First-principles data

zinc-blende GaAs in F-43m, interstitial Pd, in the growth that favours it most by r2SCAN with HSE06 band edges (remark: further charges may be stable) => E_f(q = +3, E_F = E_VBM) 2.69 eV, E_f(q = +2, E_F = E_VBM) 2.17 eV, E_f(q = 0, E_F = E_VBM) 2.06 eV
Ca3RuO6 in R-3, at 600 K by DFT (r2SCAN) (remark: metallic, and in good metals electrons carry most of the heat; the lattice part leaves out scattering by electrons, so may be too high) => κ_L along a in a single 100 nm grain 2.8 W/(m·K), lattice thermal conductivity κ_L of an individual 100 nm crystallite along the b axis 2.8 W/(m·K), c-axis κ_ph within one 100 nm crystallite 2.3 W/(m·K)
C₂H₈CaN₈O₆ in C2/c by r2SCAN+rVV10 => formation energy -0.6 eV/atom
Al1 Ba1 F1 O4 Sr2 in I4/mcm, V_Al by r2SCAN with HSE06 band edges => acceptor ionization energy (0/-) 1.67 eV, (0/-) defect level below the bottom of the conduction band 4.45 eV, (2-/3-) defect level above the top of the valence band 2.52 eV, (2-/3-) defect level below the bottom of the conduction band 3.59 eV
Hf1 Rh1 Zn1 in Cmcm by DFT (r2SCAN) => shear modulus μ 69.0 GPa, Young's modulus 182 GPa, negative ratio of transverse to axial strain 0.32, volumetric mass density 11.7 g/cc, hydrostatic bulk modulus 166 GPa, universal elastic anisotropy index 0.22
CsKZnO2 in I4mm by DFT-PBEsol => highest zone-center phonon frequency of the computed cell 760.8 cm⁻¹
Ba3 Mn2 O9 Pu1 in P3̄m1 by r2SCAN+U => density of states at the Fermi level with spin-orbit coupling 0.50 per eV per atom
titanium trialuminide on zinc oxide (0001̄) by DFT (r2SCAN) => specific interface energy γ_i -3.31 J/m²
Ru2 Sn3 in Pcca by DFT (r2SCAN) => formation energy -0.2 eV/atom
TbCu4Ag in F-43m, (110) surface, ending in half a plane of Cu over TbCu2Ag by DFT (r2SCAN) => surface energy per unit area 1.6 J/m²
Cu2 Te3 Zr1 in P2₁/m by r2SCAN+rVV10 => monolayer ionization energy 4.49 eV, monolayer electron affinity 4.37 eV, monolayer thickness between outermost atomic centers 3.79 angstrom, layer-to-layer distance in the crystal 6.87 angstrom, closest atomic contact between neighboring layers 3.99 angstrom
GdCoH6 in R-3m by r2SCAN shifted to the HSE06 gap => index of refraction at 589 nm for light polarized perpendicular to the c-axis 2.57, refractive index at 589 nm for light polarized along c 2.65